Simulation summary

Q: What does r2SCAN+rVV10 give for Cd₂AsI [I4̄2d]?
A: The ΔEf is -0.35 eV per atom.

Task: estimate the r2SCAN result for Ta₃Au₂N (tantalum gold nitride) [P4₁32].
Answer: ΔEf -0.54 eV per atom

In the lab, Sb2O5 (C2/c) shows a formation enthalpy of -232 kcal/mol (298 K).
Task: estimate the r2SCAN result for Sb2O5 [C2/c].
Answer: ΔEf -1.42 eV per atom

Task: estimate the r2SCAN result for ordered In₀.₂Ga₀.₈As [R3m].
Answer: ΔEf -0.42 eV per atom